r²SCAN predicts that NaPt₃Cd₂H [P4/mmm, No. 123] has a volume of 15 Å³ per atom.
r²SCAN+rVV10 gives Cs2Hg3Te4 [P42/mcm] (no spin) a volume of 37 Å³ per atom.
PBEsol gives Ru₃OsAl₄ [Im3̄m, No. 229] a volume of 13 Å³ per atom.
r²SCAN+rVV10 gives Ni₅V₂O₁₀F₂ [P1, No. 1] a volume of 11 Å³ per atom.